At the r²SCAN level, BaSiB2Se6 (P1) shows an E above hull of 10 meV per atom, a cohesive energy of 4.20 eV/atom and a D$_{calc}$ of 4.80 g/cm3.
According to r²SCAN+U, NiTi2(PO4)3 (R-3c) has an E above hull of 28 meV per atom and a D$_{calc}$ of 3.35 g/cm3.
According to r²SCAN, LaGa4Am3O12 (Pm) has an E above hull of 30 meV per atom, a cohesive energy of 5.54 eV/atom, a D$_{calc}$ of 9.61 g/cm3 and a spin-orbit-corrected formation energy per atom of -2.753 eV/atom.
At the r²SCAN+rVV10 level, RbSnSeS$_2$ (P$\bar{1}$, no. 2) shows an E above hull of 5 meV per atom, a cohesive energy of 3.46 eV/atom, a D$_{calc}$ of 3.99 g/cm3 and a spin-orbit-corrected formation energy per atom of -0.825 eV/atom.
At the r²SCAN level, GaSnAsO6 (P-31c) shows an E above hull of 31 meV per atom, a cohesive energy of 4.58 eV/atom, a D$_{calc}$ of 6.51 g/cm3 and a spin-orbit-corrected formation energy per atom of -1.688 eV/atom.
At the r²SCAN level, Sr$_4$Y$_3$F$_{17}$ (P1, no. 1) shows an E above hull of 0.0 meV per atom, a cohesive energy of 5.82 eV/atom and a D$_{calc}$ of 4.82 g/cm3.
At the r²SCAN level, NaCu$_2$NbS$_4$ (Ama2, no. 40) shows an E above hull of 24 meV per atom, a cohesive energy of 4.28 eV/atom and a D$_{calc}$ of 3.22 g/cm3.
According to r²SCAN+U, Cs$_2$NiH$_4$F$_{10}$ (P2$_1$/c, no. 14) has an E above hull of 0.0 meV per atom and a D$_{calc}$ of 3.55 g/cm3.
According to r²SCAN, LiAsSeS (Pm) has an E above hull of 0.0 meV per atom, a cohesive energy of 3.16 eV/atom and a D$_{calc}$ of 3.84 g/cm3.
According to r²SCAN+rVV10, FrTl$_5$Br$_6$ (C2/m, no. 12) has an E above hull of 45 meV per atom, a D$_{calc}$ of 6.30 g/cm3 and a spin-orbit-corrected formation energy per atom of -1.011 eV/atom.
At the r²SCAN level, Ag$_5$AuF$_6$ (C2/m, no. 12) shows an E above hull of 44 meV per atom, a cohesive energy of 2.99 eV/atom, a D$_{calc}$ of 7.87 g/cm3 and a spin-orbit-corrected formation energy per atom of -1.067 eV/atom.
At the r²SCAN+rVV10 level, C11H8CdClN3S (No. 2) shows an E above hull of 235 meV per atom, a cohesive energy of 5.02 eV/atom and a D$_{calc}$ of 2.07 g/cm3.